Calculated properties

| crystal | space group | system | theory | tensile surface stress averaged over directions [N/m] |
|---|---|---|---|---|
| YRuB₂(100) slab | Pnma, no. 62 | top layer Y, then 2 B | DFT (r2SCAN) | 1.6 |
| LuV₂O₆(011) slab | P-1, no. 2 | top layer O, then O, O and V | r²SCAN+U | 0.8 |
| PaN | Fm-3m | (110) surface, ending in half a plane of PaN over PaN | DFT (r2SCAN) | 2.7 |
| rock-salt ScS | Fm-3m | (100) surface, ending in ScS over ScS | DFT (r2SCAN) | 2.1 |
| KCu₄As₂(0001) slab | R-3m, no. 166 | top layer a half-occupied layer of K, then As | DFT (r2SCAN) | 0.2 |
| TiSb₂(100) slab | I4/mcm, no. 140 | top layer Sb, then Ti | DFT (r2SCAN) | 0.4 |
| Sc₄AsS₂(130) slab | Cmcm, no. 63 | top layer ScAs, then 2 Sc | DFT (r2SCAN) | 1.5 |
| Zr₃C₂N(0001) slab | P-3m1, no. 164 | top layer a half-occupied layer of N, then Zr | DFT (r2SCAN) | -2.3 |